Calculations on BiP2O7 (P21/c) with r²SCAN yield a formation energy of -1.9 eV/atom.
With BLYP, we obtain for Fe6Cu3PdNi2 (P4/mmm) (remark: doubtful: it includes the strain energy of another functional's geometry) a formation energy of 0.1 eV/atom.
Calculations on Hf3ZrTi2N6 (P-6m2) with rVV10 yield a formation energy of -1.7 eV/atom.
With r²SCAN+rVV10, we obtain for YTe3 (P21/m) a formation energy of -1.0 eV/atom.
Calculations on Ni4Au3 (I4/mmm) with BEEF-vdW (remark: doubtful: it relaxed to a cell whose proportions differ from the given one's by over 8%) yield a formation energy of 0.1 eV/atom.
Calculations on ordered Si0.5Ge0.1Sn0.4 (R3m) with r²SCAN yield a formation energy of 0.1 eV/atom.
With BLYP, we obtain for TlAgSe2 (P-31m) a formation energy of 0.0 eV/atom.
Calculations on BeSrBaAs2 (Cmc2_1) with HSE yield a formation energy of -1.0 eV/atom.